DFT results

FeSr<sub>2</sub>O<sub>3</sub>Cl (P4/nmm, no. 129) by r2SCAN+U => mean phonon frequency (Sr) 137 cm-1, mean phonon frequency (Fe) 266 cm-1, mean phonon frequency (O) 369 cm-1, mean phonon frequency (Cl) 164 cm-1
PtSe<sub>2</sub> (P-3m1, no. 164), at the r2SCAN+rVV10 geometry by r2SCAN with its own U and V => computed band gap 0.00 eV [measured: PtSe2 (1T, P-3m1): band gap = 0.62 eV (film, bilayer, scanning tunneling spectroscopy)]
BaCaTe2 (R-3m), (10-14) surface by r2SCAN+rVV10 => surface energy 0.41 J/m²
chalcopyrite GaCuSe<sub>2</sub>, holes by r2SCAN with spin–orbit coupling (remark: The undoped crystal's own electrons and holes change the coefficient by 10 μV/K or more up to 10¹⁸ per cm³ at 600 K and up to 10¹⁹ at 900 K, and the second set's often at heavier doping and lower temperature too. Those values, of which some even have their sign reversed, hang on the gap, and on giving electrons and holes the same relaxation time. r2SCAN usually makes a gap too narrow. HSE06 gives these bands a gap of 1.30 eV) => Seebeck coefficient at 300 K (doping 1e+18 per cm³) 468 μV/K, Seebeck coefficient at 300 K (doping 1e+19 per cm³) 284 μV/K, Seebeck coefficient at 300 K (doping 1e+20 per cm³) 148 μV/K, Seebeck coefficient at 300 K (doping 1e+21 per cm³) 67 μV/K